Simulation summary

HfNbSi (Pnma, #62)
functional: r2SCAN meta-GGA
electronic density of states at the Fermi level N(EF): 0.51 per eV per atom

Y3Au4Ge2 (C2/m, #12)
functional: r2SCAN meta-GGA
electronic density of states at the Fermi level N(EF): 0.27 per eV per atom

Pd2InGa (P4/mmm)
functional: r2SCAN meta-GGA
electronic density of states at the Fermi level N(EF): 0.36 per eV per atom

NiCuAl (Pnma, #62)
functional: r2SCAN meta-GGA
electronic density of states at the Fermi level N(EF): 0.31 per eV per atom

Nb2V3Mo6 (C2/m, #12)
functional: r2SCAN meta-GGA
electronic density of states at the Fermi level N(EF): 0.62 per eV per atom

CaCu8P4 (I4/m, #87)
functional: r2SCAN meta-GGA
electronic density of states at the Fermi level N(EF): 0.28 per eV per atom

Li4Cd2Sn (R-3m, #166)
functional: r2SCAN meta-GGA
electronic density of states at the Fermi level N(EF): 0.22 per eV per atom

Y2PdZn2 (C2/m)
functional: r2SCAN meta-GGA
electronic density of states at the Fermi level N(EF): 0.62 per eV per atom

Ta4Cr (I4/m, #87)
functional: r2SCAN meta-GGA
electronic density of states at the Fermi level N(EF): 1.05 per eV per atom

CaAu2In (P63/mmc, #194)
functional: r2SCAN meta-GGA
electronic density of states at the Fermi level N(EF): 0.37 per eV per atom

Ca8Pt2Si (Cm, #8)
functional: r2SCAN meta-GGA
electronic density of states at the Fermi level N(EF): 0.47 per eV per atom

SrSb2 (Cmm2)
functional: r²SCAN+rVV10
electronic density of states at the Fermi level N(EF): 0.21 per eV per atom

AuSbSe (Pmn21)
functional: r²SCAN+rVV10
electronic density of states at the Fermi level N(EF): 0.19 per eV per atom

YAgGa (Imm2)
functional: r2SCAN meta-GGA
electronic density of states at the Fermi level N(EF): 0.37 per eV per atom

Zr6CON2 (R3)
functional: r2SCAN meta-GGA
electronic density of states at the Fermi level N(EF): 0.41 per eV per atom

LaSc3Co (Pm-3m, #221)
functional: r2SCAN meta-GGA
electronic density of states at the Fermi level N(EF): 0.98 per eV per atom

YNi4CuSn2 (R-3m, #166)
functional: r2SCAN meta-GGA
electronic density of states at the Fermi level N(EF): 0.51 per eV per atom

Tl2U3S8 (C2/m, #12)
functional: r²SCAN+rVV10
electronic density of states at the Fermi level N(EF): 0.086 per eV per atom

MgGe2 (R-3m, #166)
functional: r2SCAN meta-GGA
electronic density of states at the Fermi level N(EF): 0.25 per eV per atom

BaAg2SnGe (I4mm, #107)
functional: r2SCAN meta-GGA
electronic density of states at the Fermi level N(EF): 0.35 per eV per atom

CaGa2Si2 (P-3m1, #164)
functional: r2SCAN meta-GGA
electronic density of states at the Fermi level N(EF): 0.15 per eV per atom

Mg14CoCrO16 (P4/mmm, #123)
functional: r²SCAN+U
electronic density of states at the Fermi level N(EF): 0.045 per eV per atom

La3YSb2 (Ibam, #72)
functional: r²SCAN+rVV10
electronic density of states at the Fermi level N(EF): 0.58 per eV per atom

Fe8GaGe2 (Immm, #71)
functional: r2SCAN meta-GGA
electronic density of states at the Fermi level N(EF): 0.50 per eV per atom

La6PtSe2S3 (C2/m, #12)
functional: r²SCAN+rVV10
electronic density of states at the Fermi level N(EF): 0.47 per eV per atom

Sn3O(PO4)3 (P21/m, #11)
functional: r2SCAN meta-GGA
electronic density of states at the Fermi level N(EF): 0.081 per eV per atom

NiIr3 (C2/m, #12)
functional: r2SCAN meta-GGA
electronic density of states at the Fermi level N(EF): 0.92 per eV per atom

ScNiPdAu (I-4m2, #119)
functional: r2SCAN meta-GGA
electronic density of states at the Fermi level N(EF): 0.37 per eV per atom

Ba4NiRh2Zn (P-6m2)
functional: r²SCAN+rVV10
electronic density of states at the Fermi level N(EF): 0.35 per eV per atom

Ni7AlGe2 (I4/mmm)
functional: r2SCAN meta-GGA
electronic density of states at the Fermi level N(EF): 0.44 per eV per atom

HfCu3 (Pmmn, #59)
functional: r2SCAN meta-GGA
electronic density of states at the Fermi level N(EF): 0.49 per eV per atom

TaW8 (I4/mmm)
functional: r2SCAN meta-GGA
electronic density of states at the Fermi level N(EF): 0.35 per eV per atom